Simulation summary

orthorhombic CuPtSbS3 (P212121, #19)
functional: r2SCAN+rVV10
formation energy: -0.43 eV per atom

tetragonal Y3Ag2Al(110) (P4/mmm, #123), film thickness 7.5 Å
functional: r²SCAN
mean distance to the nearest neighbour: 3.061 Å
distance between the film's outermost nuclei: 5.138 Å
shortest distance between two atoms: 2.945 Å

CuPt2RhO6 (Cmmm)
functional: r2SCAN+U
plasma frequency: 2.16 eV
rms Fermi velocity: 2.30 ×10⁵ m/s
resistivity times mean free path: 29.9 ×10⁻¹⁶ Ω m²
lowest plasma frequency: 1.15 eV
highest plasma frequency: 3.23 eV
resistivity times mean free path along best axis: 17.6 ×10⁻¹⁶ Ω m²

Sc5Si3 (P63/mcm), Ta substituting for Sc (8-fold site), 1 in 30
functional: PET-OMat-S (machine-learned potential)
substitution energy: 0.69 eV

tetragonal CaScPd6 (P4/mmm, #123)
functional: r²SCAN
unscreened plasma energy of free electrons: 4.33 eV
least unscreened plasma energy over polarisations: 4.25 eV
lowest plasmon: 9.03 eV
sunlight absorbed by an opaque piece: 46 %
daylight through a 10 nm film: 18 %
width of hyperbolic range: 0.00 eV

monoclinic K3NdHo2S6 (C2/m, #12)
functional: r2SCAN+rVV10
remark: 4f levels left out
energy above hull: 5 meV/atom
density: 4.19 g/cm³

tetragonal Na4PdPtH4 (P4/mmm, #123)
functional: r²SCAN
reflectance (450 nm): 41 %
reflectance (550 nm): 45 %
reflectance (633 nm): 48 %
reflectance (650 nm): 47 %

orthorhombic LaAgAu2 (Pmmn, #59)
functional: r²SCAN
resistivity times mean free path along worst axis: 29.0 ×10⁻¹⁶ Ω m²

monoclinic SmMoO4Cl (C2/m, #12)
functional: r²SCAN
electronic permittivity: 3.46
ionic permittivity: 5.23
refractive index: 1.86
birefringence: 0.110
reflectance below the gap: 0.090
electronic polarisability: 13.6 Å³ per formula unit

tetragonal Ba4SbTe2Cl (I4/mmm, #139)
functional: LDA
remark: doubtful: it includes the strain energy of another functional's geometry
formation energy: -1.72 eV per atom

BaCeAgTe2Se (Cmcm)
functional: r2SCAN+rVV10
band centre from the valence band top (filled shells, Ce 4f): -0.17 eV
electrons per atom (filled shells, Te 5s): 1.8
band centre from the valence band top (filled shells, Te 5s): -10.82 eV
electrons per atom (filled shells, Te 5p): 4.9
band centre from the valence band top (filled shells, Te 5p): -2.30 eV
electrons per atom (filled shells, Se 4p): 4.9

cubic ScZrZn2(110) (Fm-3m, #225), film thickness 9.3 Å
functional: r²SCAN
mean distance to the nearest neighbour: 2.831 Å
distance between the film's outermost nuclei: 7.149 Å
shortest distance between two atoms: 2.802 Å

tetragonal La2RuAuN (P4/mmm, #123)
functional: r²SCAN
electrons per atom (filled shells, Au 5d): 9.6
band centre from the Fermi level (filled shells, Au 5d): -4.91 eV
electrons per atom (filled shells, N 2p): 3.9
band centre from the Fermi level (filled shells, N 2p): -4.85 eV

monoclinic LiPtF5 (C2/c, #15)
functional: r²SCAN
field gradient Vzz (Li): 0.074 ×10²¹ V/m²
field gradient's asymmetry (Li): 0.76
quadrupole coupling size (Li): 0.072 MHz
highest NQR line (Li): 0.039 MHz

monoclinic Tl4TiSe4 (P21/c, #14)
functional: r2SCAN+rVV10
volume: 30.3 Å³ per atom

orthorhombic Y2Pt3Zn (Fmmm, #69)
functional: r²SCAN
mean Bader basin volume (Y): 14.7 Å³
mean Bader basin volume (Pt): 25.4 Å³
mean Bader basin volume (Zn): 15.2 Å³